ZnHfCaSb3 (space group No. 11) was studied in r2SCAN+rVV10, where its energy above hull equals 80 meV/atom, its cohesive energy equals 3.74 eV/atom, its states at Fermi level equals 0.25 per eV per atom, its unenhanced Sommerfeld coefficient equals 3.48 mJ/(mol K²), its density equals 6.86 g/cm³ and its formation energy with spin-orbit coupling equals -0.584 eV/atom.
IrNi5Co2 (space group No. 139) was studied in PBEsol+DMFT, where its electronic heat capacity coefficient γ equals 127.68 mJ/(mol K²).
Al2Sr3Si4 (space group No. 12) was studied in DFT-r2SCAN, where its energy above hull equals 22 meV/atom, its cohesive energy equals 3.90 eV/atom, its states at Fermi level equals 0.36 per eV per atom, its unenhanced Sommerfeld coefficient equals 7.65 mJ/(mol K²) and its density equals 3.29 g/cm³.
Pd6Mg2H (space group No. 225) was studied in DFT-r2SCAN, where its energy above hull equals 5 meV/atom, its cohesive energy equals 3.83 eV/atom, its states at Fermi level equals 0.71 per eV per atom, its unenhanced Sommerfeld coefficient equals 15.12 mJ/(mol K²) and its density equals 9.20 g/cm³.
Within r2SCAN+rVV10, MnZrTe4 (space group P2/m) is found to have an energy above hull of 70 meV/atom, a cohesive energy of 3.92 eV/atom, a states at Fermi level of 0.46 per eV per atom, an unenhanced Sommerfeld coefficient of 6.48 mJ/(mol K²), a density of 6.27 g/cm³ and a formation energy with spin-orbit coupling of -0.675 eV/atom.
Within DFT-r2SCAN, TiHf3N4 (space group No. 166) is found to have an isochoric heat capacity (50 K) of 28.8 J/(mol K), an isochoric heat capacity (100 K) of 71.2 J/(mol K), an isochoric heat capacity (200 K) of 125.6 J/(mol K), an isochoric heat capacity (298 K) of 156.8 J/(mol K), an isochoric heat capacity (600 K) of 186.4 J/(mol K) and an isochoric heat capacity (1000 K) of 194.4 J/(mol K).
BiSiF7 (space group No. 4) was studied in DFT-r2SCAN, where its vibrational entropy (50 K) equals 20.7 J/(mol K), its vibrational entropy (100 K) equals 62.1 J/(mol K), its vibrational entropy (200 K) equals 141.3 J/(mol K), its vibrational entropy (298 K) equals 205.2 J/(mol K), its vibrational entropy (600 K) equals 342.0 J/(mol K) and its vibrational entropy (1000 K) equals 451.8 J/(mol K).
Within DFT-r2SCAN, Co3Fe2Ge (space group No. 164) is found to have an energy above hull of 2 meV/atom, a cohesive energy of 4.77 eV/atom, a states at Fermi level of 0.21 per eV per atom, an unenhanced Sommerfeld coefficient of 2.88 mJ/(mol K²) and a density of 8.64 g/cm³.
Within DFT-r2SCAN, PtHo (space group No. 62) (remark: 4f levels left out) is found to have an energy above hull of 0.0 meV/atom, a states at Fermi level of 0.52 per eV per atom, an unenhanced Sommerfeld coefficient of 2.46 mJ/(mol K²), a density of 13.93 g/cm³ and a formation energy with spin-orbit coupling of -1.406 eV/atom. Measurements on it find a formation enthalpy of -1.262 eV/atom (298 K, high temperature calorimetry).
MnPdPtIn (space group I-4m2) was studied in DFT-r2SCAN, where its energy above hull equals 59 meV/atom, its cohesive energy equals 4.46 eV/atom, its states at Fermi level equals 0.36 per eV per atom, its unenhanced Sommerfeld coefficient equals 3.40 mJ/(mol K²), its density equals 12.03 g/cm³ and its formation energy with spin-orbit coupling equals -0.589 eV/atom.
Within DFT-r2SCAN, LaPtP (space group P63/mmc) is found to have an energy above hull of 0.0 meV/atom, a cohesive energy of 5.88 eV/atom, a states at Fermi level of 0.28 per eV per atom, an unenhanced Sommerfeld coefficient of 1.98 mJ/(mol K²), a density of 9.52 g/cm³ and a formation energy with spin-orbit coupling of -1.536 eV/atom.
Within PBEsol+DMFT, Ti2MoZn3 (space group P4/mmm) is found to have an electronic heat capacity coefficient γ of 18.192 mJ/(mol K²).
WNb3O8 (space group No. 221) (+1.6% [111] uniaxial strain) was studied in PBEsol+DMFT, where its electronic heat capacity coefficient γ equals 115.46 mJ/(mol K²).
AlZn2AgO4 (space group No. 121) was studied in DFT-r2SCAN, where its vibrational entropy (50 K) equals 21.6 J/(mol K), its vibrational entropy (100 K) equals 58.4 J/(mol K), its vibrational entropy (200 K) equals 127.2 J/(mol K), its vibrational entropy (298 K) equals 183.2 J/(mol K), its vibrational entropy (600 K) equals 303.2 J/(mol K) and its vibrational entropy (1000 K) equals 400.8 J/(mol K).
CdAlAsSe (space group R3m) was studied in r2SCAN+rVV10, where its vibrational entropy (50 K) equals 20.8 J/(mol K), its vibrational entropy (100 K) equals 52.4 J/(mol K), its vibrational entropy (200 K) equals 103.2 J/(mol K), its vibrational entropy (298 K) equals 138.4 J/(mol K), its vibrational entropy (600 K) equals 205.2 J/(mol K) and its vibrational entropy (1000 K) equals 255.6 J/(mol K).
Within DFT-r2SCAN, RhIr2B2 (space group P21/m) is found to have an energy above hull of 91 meV/atom, a cohesive energy of 6.62 eV/atom, a states at Fermi level of 0.52 per eV per atom, an unenhanced Sommerfeld coefficient of 6.10 mJ/(mol K²), a density of 14.81 g/cm³ and a formation energy with spin-orbit coupling of -0.185 eV/atom.